compound; symmetry; system; theory; ΔH_f [eV per atom]
ordered PtPdSi0.5Ge0.5; P4/nmm, No. 129; 2 + 2 superlattice; r²SCAN; -0.56
Tl3BiSe4; R-3m, No. 166; -; r2SCAN+rVV10; -0.42
TiTaRh5Pt; Pmm2; -; r²SCAN; -0.73
Ta2FeOsAl2; P4/mmm, No. 123; -; r²SCAN; -0.20